r2SCAN meta-GGA gives NaTaO3 (R-3) a self-trapping energy of the electron polaron of 0.86 eV, an electron polaron level depth (E_CBM − ε_pol) of 2.20 eV and a depth of the self-trapped electron level on Ta of 2.20 eV.